With r2SCAN meta-GGA, we obtain for ZrPo [No. 194] an imaginary part of the interband dielectric function at 3 eV of 11 and an imaginary part of the interband dielectric function at 5 eV of 9.0. With r2SCAN meta-GGA, we obtain for Sr3Ga3Si [C2/m] an imaginary part of the interband dielectric function at 0.5 eV of 30, an imaginary part of the interband dielectric function at 0.75 eV of 20, an imaginary part of the interband dielectric function at 1 eV of 17, an imaginary part of the interband dielectric function at 1.25 eV of 18, an imaginary part of the interband dielectric function at 1.5 eV of 19 and an imaginary part of the interband dielectric function at 2 eV of 15. With r2SCAN meta-GGA, we obtain for Ag3In [Pmmn] an imaginary part of the interband dielectric function at 0.5 eV of 83, an imaginary part of the interband dielectric function at 0.75 eV of 34, an imaginary part of the interband dielectric function at 1 eV of 15, an imaginary part of the interband dielectric function at 1.25 eV of 7.8, an imaginary part of the interband dielectric function at 1.5 eV of 5.7 and an imaginary part of the interband dielectric function at 2 eV of 4.4. With r2SCAN meta-GGA, we obtain for Mo$_6$Co$_7$ [No. 166] an imaginary part of the interband dielectric function at 0.5 eV of 158, an imaginary part of the interband dielectric function at 0.75 eV of 102, an imaginary part of the interband dielectric function at 1 eV of 75, an imaginary part of the interband dielectric function at 1.25 eV of 57, an imaginary part of the interband dielectric function at 1.5 eV of 44 and an imaginary part of the interband dielectric function at 2 eV of 28. With r2SCAN meta-GGA, we obtain for Rh$_3$PdSb$_2$ [No. 26] an imaginary part of the interband dielectric function at 0.5 eV of 42, an imaginary part of the interband dielectric function at 0.75 eV of 42, an imaginary part of the interband dielectric function at 1 eV of 39, an imaginary part of the interband dielectric function at 1.25 eV of 34, an imaginary part of the interband dielectric function at 1.5 eV of 26 and an imaginary part of the interband dielectric function at 2 eV of 20. With r2SCAN meta-GGA, we obtain for YIr$_2$Sn$_2$ [No. 129] an imaginary part of the interband dielectric function at 3 eV of 12 and an imaginary part of the interband dielectric function at 5 eV of 8.1. Calculations on TiSnBi [No. 70] with r2SCAN meta-GGA yield an imaginary part of the interband dielectric function at 0.5 eV of 71, an imaginary part of the interband dielectric function at 0.75 eV of 47, an imaginary part of the interband dielectric function at 1 eV of 38, an imaginary part of the interband dielectric function at 1.25 eV of 38, an imaginary part of the interband dielectric function at 1.5 eV of 32 and an imaginary part of the interband dielectric function at 2 eV of 26. Calculations on CaPd$_2$Ga$_3$ [No. 191] with r2SCAN meta-GGA yield an imaginary part of the interband dielectric function at 0.5 eV of 57, an imaginary part of the interband dielectric function at 0.75 eV of 50, an imaginary part of the interband dielectric function at 1 eV of 27, an imaginary part of the interband dielectric function at 1.25 eV of 19, an imaginary part of the interband dielectric function at 1.5 eV of 12 and an imaginary part of the interband dielectric function at 2 eV of 8.8. Calculations on Nb$_{10}$Ge$_6$N [No. 162] with r2SCAN meta-GGA yield an imaginary part of the interband dielectric function at 0.5 eV of 87, an imaginary part of the interband dielectric function at 0.75 eV of 55, an imaginary part of the interband dielectric function at 1 eV of 45, an imaginary part of the interband dielectric function at 1.25 eV of 30, an imaginary part of the interband dielectric function at 1.5 eV of 28 and an imaginary part of the interband dielectric function at 2 eV of 23. Calculations on MnGa4 [Im-3m] with r2SCAN meta-GGA yield an imaginary part of the interband dielectric function at 3 eV of 28 and an imaginary part of the interband dielectric function at 5 eV of 9.4. With r²SCAN+rVV10, we obtain for Ba$_2$Pd$_4$PtBi$_3$ [No. 115] an imaginary part of the interband dielectric function at 0.5 eV of 71, an imaginary part of the interband dielectric function at 0.75 eV of 38, an imaginary part of the interband dielectric function at 1 eV of 15, an imaginary part of the interband dielectric function at 1.25 eV of 15, an imaginary part of the interband dielectric function at 1.5 eV of 15 and an imaginary part of the interband dielectric function at 2 eV of 14. Calculations on Sc6RhAl5 [Cmmm] with r2SCAN meta-GGA yield an imaginary part of the interband dielectric function at 3 eV of 14 and an imaginary part of the interband dielectric function at 5 eV of 7.3. With r2SCAN meta-GGA, we obtain for Mg$_8$Rh$_2$Cu [No. 12] an imaginary part of the interband dielectric function at 3 eV of 9.5 and an imaginary part of the interband dielectric function at 5 eV of 3.7. Calculations on HfCoP [No. 62] with r2SCAN meta-GGA yield an imaginary part of the interband dielectric function at 3 eV of 16 and an imaginary part of the interband dielectric function at 5 eV of 9.9. With r2SCAN meta-GGA, we obtain for copper(I) sulfide (Cu$_2$S) [No. 44] an imaginary part of the interband dielectric function at 0.5 eV of 4.5, an imaginary part of the interband dielectric function at 0.75 eV of 2.7, an imaginary part of the interband dielectric function at 1 eV of 2.1, an imaginary part of the interband dielectric function at 1.25 eV of 1.9, an imaginary part of the interband dielectric function at 1.5 eV of 1.9 and an imaginary part of the interband dielectric function at 2 eV of 2.2. Calculations on La$_3$Sn$_7$ [No. 65] with r2SCAN meta-GGA yield an imaginary part of the interband dielectric function at 3 eV of 14 and an imaginary part of the interband dielectric function at 5 eV of 7.3. With r²SCAN+rVV10, we obtain for CaIn2Sb [I-4m2] an imaginary part of the interband dielectric function at 0.5 eV of 87, an imaginary part of the interband dielectric function at 0.75 eV of 78, an imaginary part of the interband dielectric function at 1 eV of 52, an imaginary part of the interband dielectric function at 1.25 eV of 41, an imaginary part of the interband dielectric function at 1.5 eV of 30 and an imaginary part of the interband dielectric function at 2 eV of 33. Calculations on SrAu$_2$GaAl [No. 129] with r2SCAN meta-GGA yield an imaginary part of the interband dielectric function at 0.5 eV of 84, an imaginary part of the interband dielectric function at 0.75 eV of 62, an imaginary part of the interband dielectric function at 1 eV of 45, an imaginary part of the interband dielectric function at 1.25 eV of 33, an imaginary part of the interband dielectric function at 1.5 eV of 26 and an imaginary part of the interband dielectric function at 2 eV of 14. With r2SCAN meta-GGA, we obtain for Sr$_4$Cu$_2$Au$_5$ [No. 10] an imaginary part of the interband dielectric function at 3 eV of 6.5 and an imaginary part of the interband dielectric function at 5 eV of 4.6. Calculations on CoPdGa$_2$ [No. 123] with r2SCAN meta-GGA yield an imaginary part of the interband dielectric function at 3 eV of 11 and an imaginary part of the interband dielectric function at 5 eV of 8.8. With r2SCAN meta-GGA, we obtain for NbMnB4 [P6/mmm] an imaginary part of the interband dielectric function at 0.5 eV of 34, an imaginary part of the interband dielectric function at 0.75 eV of 22, an imaginary part of the interband dielectric function at 1 eV of 25, an imaginary part of the interband dielectric function at 1.25 eV of 22, an imaginary part of the interband dielectric function at 1.5 eV of 23 and an imaginary part of the interband dielectric function at 2 eV of 20. With r2SCAN meta-GGA, we obtain for CuZnAl$_4$ [No. 141] an imaginary part of the interband dielectric function at 0.5 eV of 23, an imaginary part of the interband dielectric function at 0.75 eV of 26, an imaginary part of the interband dielectric function at 1 eV of 10, an imaginary part of the interband dielectric function at 1.25 eV of 5.6, an imaginary part of the interband dielectric function at 1.5 eV of 8.9 and an imaginary part of the interband dielectric function at 2 eV of 12. Calculations on Sr$_4$Cu$_3$Zn [No. 25] with r2SCAN meta-GGA yield an imaginary part of the interband dielectric function at 0.5 eV of 57, an imaginary part of the interband dielectric function at 0.75 eV of 43, an imaginary part of the interband dielectric function at 1 eV of 29, an imaginary part of the interband dielectric function at 1.25 eV of 20, an imaginary part of the interband dielectric function at 1.5 eV of 14 and an imaginary part of the interband dielectric function at 2 eV of 9.3. Calculations on BaAgTe$_2$S$_4$ [No. 121] with r²SCAN+rVV10 yield an imaginary part of the interband dielectric function at 0.5 eV of 33, an imaginary part of the interband dielectric function at 0.75 eV of 46, an imaginary part of the interband dielectric function at 1 eV of 55, an imaginary part of the interband dielectric function at 1.25 eV of 22, an imaginary part of the interband dielectric function at 1.5 eV of 12 and an imaginary part of the interband dielectric function at 2 eV of 8.8. With r2SCAN meta-GGA, we obtain for ZrTi$_5$N$_6$ [No. 12] an imaginary part of the interband dielectric function at 0.5 eV of 45, an imaginary part of the interband dielectric function at 0.75 eV of 13, an imaginary part of the interband dielectric function at 1 eV of 6.2, an imaginary part of the interband dielectric function at 1.25 eV of 3.9, an imaginary part of the interband dielectric function at 1.5 eV of 2.6 and an imaginary part of the interband dielectric function at 2 eV of 1.9. Calculations on ordered LaPd$_2$In$_{0.5}$Ga$_{1.5}$ [No. 115] with r2SCAN meta-GGA yield an imaginary part of the interband dielectric function at 3 eV of 7.2 and an imaginary part of the interband dielectric function at 5 eV of 6.4. With r²SCAN+rVV10, we obtain for La$_8$Ge$_3$Se$_4$S [No. 166] an imaginary part of the interband dielectric function at 3 eV of 6.5 and an imaginary part of the interband dielectric function at 5 eV of 7.1. Calculations on ThMgPd2Ge2 [P-3m1] with r2SCAN meta-GGA yield an imaginary part of the interband dielectric function at 3 eV of 12 and an imaginary part of the interband dielectric function at 5 eV of 10. With r2SCAN meta-GGA, we obtain for ScPdZnIn [No. 216] an imaginary part of the interband dielectric function at 0.5 eV of 21, an imaginary part of the interband dielectric function at 0.75 eV of 16, an imaginary part of the interband dielectric function at 1 eV of 14, an imaginary part of the interband dielectric function at 1.25 eV of 36, an imaginary part of the interband dielectric function at 1.5 eV of 44 and an imaginary part of the interband dielectric function at 2 eV of 12. With r2SCAN meta-GGA, we obtain for ErMnNi$_4$ [No. 216] an imaginary part of the interband dielectric function at 0.5 eV of 66, an imaginary part of the interband dielectric function at 0.75 eV of 60, an imaginary part of the interband dielectric function at 1 eV of 62, an imaginary part of the interband dielectric function at 1.25 eV of 39, an imaginary part of the interband dielectric function at 1.5 eV of 37 and an imaginary part of the interband dielectric function at 2 eV of 22. Calculations on ScTiCu4ZnAl [P4/mmm] with r2SCAN meta-GGA yield an imaginary part of the interband dielectric function at 0.5 eV of 41, an imaginary part of the interband dielectric function at 0.75 eV of 32, an imaginary part of the interband dielectric function at 1 eV of 36, an imaginary part of the interband dielectric function at 1.25 eV of 32, an imaginary part of the interband dielectric function at 1.5 eV of 19 and an imaginary part of the interband dielectric function at 2 eV of 11. With r2SCAN meta-GGA, we obtain for CaAgAu$_3$ [No. 63] an imaginary part of the interband dielectric function at 0.5 eV of 54, an imaginary part of the interband dielectric function at 0.75 eV of 57, an imaginary part of the interband dielectric function at 1 eV of 48, an imaginary part of the interband dielectric function at 1.25 eV of 28, an imaginary part of the interband dielectric function at 1.5 eV of 20 and an imaginary part of the interband dielectric function at 2 eV of 11.